Calculated properties

Cs2Ni3S4 (P63/mmc), interstitial S, in the growth that favours it most | r2SCAN+rVV10 with HSE06 band edges (remark: further charges may be stable) | formation energy ΔEf with the Fermi level at the center of the bandgap 0.14 eV
ordered Ga0.5Al0.5Sb (I-42d), Al antisite on the Ga site, in the growth that favours it most | r2SCAN+rVV10 with HSE06 band edges | formation energy ΔEf with the Fermi level at the center of the bandgap 0.01 eV
LaV3O9 (P2_1/m), O-site F, site 4f at 0.28 0.11 0.78, in the growth that favours it most | r2SCAN with HSE06 band edges | formation energy ΔEf with the Fermi level at the center of the bandgap 0.00 eV
bismuth pyrotitanate (Bi2Ti2O7) (C2/m), O self-interstitial, in the growth that favours it most | r2SCAN with HSE06 band edges (remark: further charges may be stable) | formation energy ΔEf with the Fermi level at the center of the bandgap -0.41 eV
ordered MgTe0.5Se0.5 (Cm), Te-site N, site 2a at 0.67 0 0.53, in the growth that favours it most | r2SCAN+rVV10 with HSE06 band edges (remark: further charges may be stable) | formation energy ΔEf with the Fermi level at the center of the bandgap 1.51 eV
strontium tellurate (SrTeO4) (Pbcn), O-site N, site 8d at 0.19 0.46 0.57, in the growth that favours it most | r2SCAN with HSE06 band edges | formation energy ΔEf with the Fermi level at the center of the bandgap 4.28 eV
half-Heusler TaCoSn (F-43m), Sn-site As, in the growth that favours it most | r2SCAN with HSE06 band edges (remark: further charges may be stable) | formation energy ΔEf with the Fermi level at the center of the bandgap -0.31 eV
Sr3P14 (P2_1/c), P-site Se, site 4e at 0.43 0.55 0.82, in the growth that favours it most | r2SCAN with HSE06 band edges (remark: further charges may be stable) | formation energy ΔEf with the Fermi level at the center of the bandgap 1.87 eV
Ag2BiSbSe4 (Imma), Se-site N, site 8h at 0 0.0 0.25, in the growth that favours it most | r2SCAN with HSE06 band edges | formation energy ΔEf with the Fermi level at the center of the bandgap 2.63 eV
ordered Hg0.5Cd0.5Te (P3m1), Cd-site In, in the growth that favours it most | r2SCAN+rVV10 with HSE06 band edges | formation energy ΔEf with the Fermi level at the center of the bandgap -0.13 eV
Zn2As2O7 (C2/c), Li on Zn's site, site 8f at 0.18 0.31 0.71, in the growth that favours it most | r2SCAN with HSE06 band edges (remark: further charges may be stable) | formation energy ΔEf with the Fermi level at the center of the bandgap 1.07 eV
θ-aluminium oxide (C2/m), Li interstitial defect, in the growth that favours it most | r2SCAN with HSE06 band edges (remark: further charges may be stable) | formation energy ΔEf with the Fermi level at the center of the bandgap 1.57 eV
Li3P7 (P212121), O on P's site, site 4a at 0.03 0.93 0.23, in the growth that favours it most | r2SCAN with HSE06 band edges | formation energy ΔEf with the Fermi level at the center of the bandgap 2.17 eV
K2GeAs2 (Ibam), As antisite on the Ge site, in the growth that favours it most | r2SCAN+rVV10 with HSE06 band edges | formation energy ΔEf with the Fermi level at the center of the bandgap 0.92 eV
RbZn2(HPO4)(PO4) (P-1), O-site C, site 2i at 0.43 0.7 0.55, in the growth that favours it most | r2SCAN with HSE06 band edges | formation energy ΔEf with the Fermi level at the center of the bandgap 5.02 eV
3C-SiC (F-43m), Y on Si's site, in the growth that favours it most | r2SCAN with HSE06 band edges (remark: further charges may be stable) | formation energy ΔEf with the Fermi level at the center of the bandgap 5.06 eV
magnesium tin nitride (MgSnN2) (I-42d), Mg-site Pr, in equilibrium with the phases into which the crystal would decompose | r2SCAN with HSE06 band edges | formation energy ΔEf with the Fermi level at the center of the bandgap 0.57 eV
BaPdS2 (Cmcm), Pd antisite on the Ba site, in the growth that favours it most | r2SCAN+rVV10 with HSE06 band edges | formation energy ΔEf with the Fermi level at the center of the bandgap 1.52 eV
YAG (yttrium aluminium garnet) (Ia-3d), Al-site Cr, site 16a at 0 0 0, in the growth that favours it most | r2SCAN with HSE06 band edges | formation energy ΔEf with the Fermi level at the center of the bandgap 0.06 eV
magnesium selenate (MgSeO4) (Pnma), vacant Mg site, in equilibrium with the phases into which the crystal would decompose | r2SCAN with HSE06 band edges | formation energy ΔEf with the Fermi level at the center of the bandgap 2.40 eV
skutterudite iridium triphosphide, P-site Si, in the growth that favours it most | r2SCAN with HSE06 band edges | formation energy ΔEf with the Fermi level at the center of the bandgap -0.38 eV
half-Heusler yttrium platinum antimonide, Sb-site Sn, in the growth that favours it most | r2SCAN with HSE06 band edges (remark: Its formation energy is below zero at every Fermi level, so either the crystal takes up this defect in bulk, or a competing phase that would limit it isn't listed) | formation energy ΔEf with the Fermi level at the center of the bandgap -0.51 eV
Li3AlN2 (Ia-3), Fe on Li's site, in the growth that favours it most | r2SCAN with HSE06 band edges | formation energy ΔEf with the Fermi level at the center of the bandgap 1.82 eV
aluminium arsenide (AlAs), Al-site vanadium, in the growth that favours it most | r2SCAN with HSE06 band edges | formation energy ΔEf with the Fermi level at the center of the bandgap 1.25 eV